Computed values

- Hf₄Zr₄N (space group #156): DFT (PBE) formation energy -0.41 eV/atom
- Ba₂AuO₂Br (space group #166): r2SCAN+rVV10 formation energy -2.21 eV/atom
- HfZrCAs (space group #156): RPBE formation energy -0.81 eV/atom
- ThZr5Pt3 (space group Fmm2): r2SCAN meta-GGA formation energy -0.80 eV/atom
- Chevrel-phase NaMo₆Se₈: r2SCAN meta-GGA formation energy -0.71 eV/atom
- CsPd₂As₂ (space group #12): r2SCAN+rVV10 formation energy -0.55 eV/atom
- BaPt₄Ga (space group #65): r2SCAN meta-GGA formation energy -0.72 eV/atom
- La3O4I (space group P4/mmm): r2SCAN+rVV10 formation energy -3.49 eV/atom
- SnTiReTe6 (space group Cm): r2SCAN meta-GGA (remark: doubtful: it includes the strain energy of another functional's geometry) formation energy -0.27 eV/atom
- YPbSn₂ (space group #123): r2SCAN meta-GGA formation energy -0.38 eV/atom
- Li₂TiP₂ (space group #164): DFT (PBEsol) formation energy -0.80 eV/atom
- AuCu₂In (space group #164): PET-MAD-S 1.6 (machine-learned potential) formation energy 0.12 eV/atom
- WNbSi₄ (space group #123): rSCAN (remark: doubtful: it includes the strain energy of another functional's geometry) formation energy -0.36 eV/atom
- K₃InP₂ (space group #72): r2SCAN+rVV10 formation energy -0.53 eV/atom
- MnFe₂SiN₄ (space group #121): r2SCAN meta-GGA formation energy -0.57 eV/atom
- Tl₄InBr₅ (space group #166): r2SCAN+rVV10 formation energy -0.90 eV/atom